First-principles data

MnFeAs [#189] by r2SCAN meta-GGA → d_NN(Fe–As) 2.41 angstrom, d_NN(Mn–As) 2.55 angstrom